Crystal  Symmetry  Functional  Result
HoRhZn  Pnma, No. 62  DFT (r2SCAN)  average Ho Bader charge 1.53 e; average Rh Bader charge -1.46 e; average Zn Bader charge -0.08 e
Mn2Pd8Te  Immm, No. 71  DFT (r2SCAN)  average Mn Bader charge 0.94 e; average Pd Bader charge -0.29 e; average Te Bader charge 0.47 e
Y-123 (Ba2YCu3O7)  -  DFT (r2SCAN)  average Ba Bader charge 1.55 e; average Y Bader charge 2.25 e; average Cu Bader charge 1.11 e; average O Bader charge -1.24 e
MgAg8Au2  C2/m, No. 12  DFT (r2SCAN)  average Mg Bader charge 1.58 e; average Ag Bader charge -0.12 e; average Au Bader charge -0.32 e
K3NaMgCl6  R-3c, No. 167  r2SCAN+rVV10  average K Bader charge 0.86 e; average Na Bader charge 0.88 e; average Mg Bader charge 1.74 e; average Cl Bader charge -0.87 e
AcVO3  Imma, No. 74  r2SCAN+U  average Ac Bader charge 2.26 e; average V Bader charge 1.92 e; average O Bader charge -1.40 e
CoTi3Sn2(PO4)6  P1, No. 1  r2SCAN+U  average Co Bader charge 1.51 e; average Ti Bader charge 2.50 e; average Sn Bader charge 1.54 e; average P Bader charge 3.90 e; average O Bader charge -1.48 e
LaRhPdSn  P-6m2, No. 187  DFT (r2SCAN)  average La Bader charge 1.54 e; average Rh Bader charge -0.92 e; average Pd Bader charge -0.80 e; average Sn Bader charge 0.18 e
V2Si2O7  P-1, No. 2  r2SCAN+U  average V Bader charge 2.01 e; average Si Bader charge 3.34 e; average O Bader charge -1.53 e
NbV2W  Fm-3m, No. 225  DFT (r2SCAN)  average Nb Bader charge 0.27 e; average V Bader charge 0.51 e; average W Bader charge -1.28 e
Y2Ru3Si5  P4/mnc  DFT (r2SCAN)  average Y Bader charge 1.68 e; average Ru Bader charge -1.03 e; average Si Bader charge -0.06 e
C18H28CoN14O2S2  P-1, No. 2  r2SCAN+rVV10  average Co Bader charge 1.40 e; average C Bader charge 0.61 e; average O Bader charge -1.23 e; average N Bader charge -1.04 e; average H Bader charge 0.16 e; average S Bader charge 0.13 e